Ca8AuBi5 in I-4 by r2SCAN+rVV10 -> unit-cell volume 866.9 Å³, number of atoms in the cell 28
LaY4Au5 in P4/mmm by r2SCAN meta-GGA -> conventional cell volume (Z = 1) 237.4 Å³
Ir2AgSn in Fm-3m by r2SCAN meta-GGA -> volume of the conventional unit cell (16 atoms) 258.1 Å³, volume per atom 16.13 Å³
Y4Se3S2 in C2/m by DFT (PBEsol) -> conventional cell volume 443.3 Å³, number of atoms in the cell 18
In2GaN3 in Cmc2_1 by r2SCAN+rVV10 -> volume of the conventional unit cell 334.9 Å³, number of atoms in the cell 24, volume per atom 13.95 Å³
Al4AsPSe3 in P-6m2 by MACE-MPA-0 (machine-learned potential) -> unit cell volume (Z = 1) 204.2 Å³, volume per atom 22.69 Å³
BaCrMoTe4 in Pmma by r2SCAN meta-GGA -> unit cell volume (14 atoms) 475.3 Å³, volume per atom 33.95 Å³
Mg2Zn3Al in R-3m by PET-MAD-S 1.6 (machine-learned potential) -> unit cell volume (hexagonal axes) 297.2 Å³, number of formula units Z 3